DFT results

Crystal  Symmetry  Method  Remark  Result  observed
tetragonal TcIn  No. 129  r2SCAN+rVV10  -  density 9.62 g/cm3; energy relative to competing phases 126 meV per atom; cohesive energy 4.59 eV atom⁻¹; N(EF) 0.72 per eV per atom  -
NaHgAsS4  I-4  r2SCAN+rVV10  -  density 4.33 g/cm3; energy relative to competing phases 56 meV per atom; cohesive energy 2.89 eV atom⁻¹  -
monoclinic Mg2ScSe3  No. 12  r2SCAN  -  density 4.38 g/cm3  -
amorphous Si–Sr–Sc–Ti–O–N (19.9 at.% Si, 9 at.% Sr, 7.8 at.% Sc, 2.3 at.% Ti, 52.4 at.% O and 8.5 at.% N)  -  a learned potential  -  density 3.301 g/cm3; atomic density (N) 71.831 atoms/nm³; mean coordination of the cations 5.117  -
GeSiSe3  C2/m  r2SCAN+rVV10  -  density 4.45 g/cm3; energy relative to competing phases 63 meV per atom; cohesive energy 3.73 eV atom⁻¹  -
tetragonal Ba2CuGa7  No. 115  r2SCAN  -  density 6.29 g/cm3  -
tetragonal HfPd5Zn4  No. 123  r2SCAN  elastically unstable  density 11 g/cm3  -
amorphous SbSe (atomic ratio Sb:Se = 21:79)  -  a learned potential  the network and its density may be an artifact of the potential  density 4.818 g/cm3; atomic density (N) 32.984 atoms/nm³  -
hexagonal tricopper silicide  No. 194  r2SCAN  -  density 7.799 g/cm3; mean nearest-neighbour distance 2.518 Å; cell parameter a 5.128 Å; cell parameter along the c axis 4.090 Å; shortest distance between copper and a neighbouring atom 2.518 Å  -
cubic IrSn2  No. 225  r2SCAN  -  density 11.06 g/cm3; energy relative to competing phases -45 meV per atom; cohesive energy 4.85 eV atom⁻¹; N(EF) 0.40 per eV per atom  -
orthorhombic Sc3PS2  No. 71  r2SCAN  -  density 3.52 g/cm3; energy relative to competing phases -5 meV per atom; cohesive energy 5.59 eV atom⁻¹; N(EF) 0.42 per eV per atom  -
tetragonal La2Rh4SbAs3  No. 115  r2SCAN  -  density 8.86 g/cm3  -
hexagonal Zr2TiCu3  No. 194  r2SCAN  -  density 7.29 g/cm3; energy relative to competing phases 48 meV per atom; N(EF) 0.57 per eV per atom  -
orthorhombic digallium tritelluride  No. 44  r2SCAN  -  density 5.37 g/cm3; energy relative to competing phases 10 meV per atom; cohesive energy 2.89 eV atom⁻¹  Ga2Te3 (F-43m): cohesive energy = 3.04 eV per atom (heats of formation); Ga2Te3 (cubic, F-43m): density = 5.57 g/cm³ (298 K)
tetragonal CsLaIn4I8  No. 82  r2SCAN+rVV10  -  density 5.16 g/cm3; energy relative to competing phases 47 meV per atom; cohesive energy 2.96 eV atom⁻¹  -
tetragonal Mn2GaBi3  No. 115  r2SCAN  -  density 9.496 g/cm3; mean nearest-neighbour distance 2.943 Å; cell parameter a 4.166 Å; cell parameter along the c axis 8.125 Å; mean distance between the manganese site and the 9 closest atoms 3.025 Å  -